r2SCAN gives tetragonal Ca₂Pt₇AlP₃ (I-4m2) an absorptive part ε_2 of the interband dielectric function averaged from 800 to 2500 nm of 32.
Boltzmann equation in PET-MAD, on a structure that the potential relaxed and DFT didn't gives cubic AgI (F-43m) (temperature: 300) an avg. phonon linewidth/frequency (300 K, BTE, ML potential) of 22.95 %.
r2SCAN+rVV10 gives rhombohedral Ba₂RhIr (R3m) an unscreened Drude plasma frequency ħω_p of 2.63 eV, a lowest of the three principal unscreened plasma energies of 1.42 eV, a lowest volume plasmon energy E_p of 7.34 eV, a solar absorptivity of the opaque material of 55 %, a fraction of daylight transmitted by a 10-nm-thick film of 33 % and a spectral extent of optical hyperbolicity of 0.00 eV.
r2SCAN gives orthorhombic LaPtGa (Pnma) a F_vib(50 K) of 19 meV per atom, a F_vib(100 K) of 12 meV per atom, a F_vib(200 K) of -17 meV per atom, a F_vib(298 K) of -57 meV per atom, a F_vib(600 K) of -225 meV per atom and a F_vib(1000 K) of -507 meV per atom.
HSE06 + SOC predicts that electrons in ZnSnSbAs (R3m) has a thermopower at 300 K for a doping level of 1e+18 cm⁻³ of -393 uV/K, a thermopower at 300 K for a doping level of 1e+19 cm⁻³ of -205 uV/K and a thermopower at 300 K for a doping level of 1e+20 cm⁻³ of -67 uV/K.
r2SCAN predicts that monoclinic Sc₂AlN₃ (Cm) has a calculated smallest valence-to-conduction band gap at the same k-point of 2.680 eV.
r2SCAN+U shifted to the HSE06 gap predicts that Ca4FeO5 (C2/m) has a static index of refraction (electronic only) of 1.91, a high-frequency dielectric constant of 3.66, an index of refraction at 589 nm of 1.95, an optical birefringence (λ → ∞) of 0.010, a birefringence at 589 nm of 0.011 and a ν_d of 32.
r2SCAN+rVV10 with HSE06 band edges gives C on Sb's site in hexagonal antiperovskite Ba3SbN (P63/mmc) (in the growth that favours it most) a formation energy with the Fermi level at midgap of 3.53 eV.
r2SCAN gives rhombohedral ordered Sr₀.₇₅Ca₀.₂₅Rh₂ (R3m) a plasma energy ħω_p of 4.17 eV, a root mean square (RMS) electron velocity on the Fermi surface of 4.08 ×10⁵ m/s, a λ × ρ_0 of 14.6 ×10⁻¹⁶ Ω m², a lowest free-carrier plasma energy of 3.90 eV, a maximum plasma energy ħω_p of 4.29 eV and a resistivity scaling figure of merit ρλ for the best axis of 13.9 ×10⁻¹⁶ Ω m².
r2SCAN+rVV10 predicts that I4/mmm TiAl3(112) on C2/c Ta2O5(100) (remark: this method failed a lab check: work of separation) has a work of interfacial separation of 1.63 J m-2.
r2SCAN predicts that CaRhIrGa2 (P4/nmm) has a compression modulus of 125 GPa.
r2SCAN+U gives hexagonal Fe₂BP₃O₁₂ (P6₃/m) (remark: without LO-TO splitting) a top zone-centre optical mode of 1398 cm-1.